Simulation summary

| compound | space group | system | theory | remark | calculated photodiode E$_{g}$ [eV] |
|---|---|---|---|---|---|
| VBO4 | I41/amd | wavelength: 450, thickness: 1000, diameter: 30, bias: 2, gap: HSE06, bands: semilocal | HSE06, without spin-orbit coupling | - | 2.39 |
| silver ditungstate | P-1 | - | HSE06, with r2SCAN's spin-orbit correction | relaxed again to a volume 8% smaller than its try's | 3.65 |